DFT results

- InZn in C2/m, #12: DFT (PBEsol) unit cell volume (4 atoms) 80.23 Å³